Calculated properties

Formula & Symmetry & System & experiment & Theory & Sommerfeld constant [mJ/(mol K²)] \\
\hline
In2CuGa3O6 & C2/m & -1.5% biaxial strain in the (001) plane & - & PBEsol+DMFT & 9.12 \\
alpha-molybdenum diboride (MoB2) & P6/mmm & (11$\bar{2}$0) in-plane biaxial strain of -3% & unstrained MoB2 (phase not stated): Sommerfeld coefficient 3.39 mJ/(mol K²) & PBEsol+DMFT & 3.639 \\
PrNiO$_2$ & P4/mmm & - & - & PBEsol+DMFT & 22.124 \\
PdNi & R-3m & - & - & PBEsol+DMFT & 37.82 \\
Fe$_3$SnAl$_2$ & P4/mmm & - & - & PBEsol+DMFT & 33.210 \\
BaMnCoP$_2$ & I$\bar{4}$m2 & - & - & PBEsol+DMFT & 9.530 \\
Ru$_3$Si & Fm$\bar{3}$m & - & - & PBEsol+DMFT & 30.856 \\
Ti$_2$VSi$_2$Ge & Cmmm & - & - & PBEsol+DMFT & 10.026 \\